{"formula": "GeSi2", "sg": "P-3m1", "xc": "HSE12", "calculated smallest direct gap [eV]": 2.191}
{"formula": "PdIrTe4", "sg": "P2/m", "xc": "r2SCAN+rVV10", "plasma frequency [eV]": 4.10, "rms Fermi velocity [×10⁵ m/s]": 7.12, "resistivity times mean free path [×10⁻¹⁶ Ω m²]": 22.0, "lowest plasma frequency [eV]": 3.24, "highest plasma frequency [eV]": 4.73, "resistivity times mean free path along best axis [×10⁻¹⁶ Ω m²]": 16.5}
{"formula": "Ca8AuSb5", "sg": "I-4", "xc": "r2SCAN shifted to the HSE06 gap with spin–orbit coupling", "refractive index at 589 nm (across c)": 3.87, "refractive index at 589 nm (along c)": 3.64}
{"formula": "SrTi4O8", "sg": "C2/m", "xc": "r2SCAN+U", "gap slope with pressure [meV/GPa]": -13.7, "calculated gap slope with log volume [eV]": 1.11, "log moment slope with log volume": 0.41, "hydrostatic bulk modulus [GPa]": 81.0}
{"formula": "N2SeS2O2", "sg": "C2/c", "xc": "HSE06", "calculated band gap [eV]": 2.32}
{"formula": "Mg3AuAg2", "case": "(101) film, about 9 Å thick ({310} on the underlying cubic axes), with Li for the outermost Ag", "xc": "TM", "work function [eV]": 3.12}
{"formula": "Zr5Te4", "sg": "I4/m", "xc": "r2SCAN", "elastic constant (C16) [GPa]": 6.7}
{"formula": "FrCeTe2", "sg": "R-3m", "xc": "r2SCAN+rVV10", "field gradient Vzz (Fr) [×10²¹ V/m²]": -23.8, "field gradient's asymmetry (Fr)": 0.00, "field gradient Vzz (Te) [×10²¹ V/m²]": 0.52, "field gradient's asymmetry (Te)": 0.06}
{"formula": "krieselite (Al2GeO4F2)", "case": "electrons as charge carriers", "xc": "HSE06 with spin–orbit coupling", "Seebeck coefficient at 300 K (doping 1e+18 per cm³) [μV/K]": -388, "Seebeck coefficient at 300 K (doping 1e+19 per cm³) [μV/K]": -199, "Seebeck coefficient at 300 K (doping 1e+20 per cm³) [μV/K]": -62}
{"formula": "Pm-3m Ca3PN(110) on Pnma YScO3(001)", "xc": "r2SCAN+rVV10", "work of separation [J/m²]": 0.93, "shortest distance across [Å]": 2.25, "interface dipole [eV]": -0.53}
{"formula": "4H-silicon carbide", "case": "S(C)-V(C) associate", "xc": "HSE06", "transition level above valence band (+3/+2) [eV]": 0.57, "transition level below conduction band (+3/+2) [eV]": 2.57, "transition level above valence band (+2/+1) [eV]": 1.50, "transition level below conduction band (+2/+1) [eV]": 1.64, "transition level above valence band (+1/0) [eV]": 1.68, "transition level below conduction band (+1/0) [eV]": 1.46}
{"formula": "NiRhAu2", "sg": "P4mm", "xc": "r2SCAN", "colour CIELAB (L*)": 87, "colour CIELAB (a*)": -2, "colour CIELAB (b*)": 6, "colour CIELAB (C*)": 6}